{"formula": "Cl₆Cs₂Th", "sg": "P3̄m1", "xc": "GGA-PBE", "volume of the unit cell [Å³]": 329.0, "number of formula units Z": 1, "volume per atom [Å³]": 36.56}
{"formula": "AsOYZn", "sg": "P4/nmm", "xc": "HSE", "unit-cell volume [Å³]": 138.3, "number of atoms in the cell": 8}